Simulation summary

Compound	Space group	System	Functional	Result
Cu₈Rb₃S₆	No. 12	-	r2SCAN	mass density 4.87 g cm⁻³; E_compound − E_competing phases 27 meV/atom; E_coh 3.62 eV/atom; density of states at the Fermi level 0.34 per eV per atom
CuLiS	No. 194	+3% (0001) biaxial strain	r2SCAN	conduction-band effective mass 0.19 m0
SnRu₅Nb₂B₂	No. 127	-	PBE	mass density 10.16 g cm⁻³; E_compound − E_competing phases -34 meV/atom; E_coh 6.76 eV/atom; density of states at the Fermi level 0.36 per eV per atom
K₃P₇	No. 160	-	r2SCAN	mass density 1.83 g cm⁻³; E_compound − E_competing phases 44 meV/atom; E_coh 3.09 eV/atom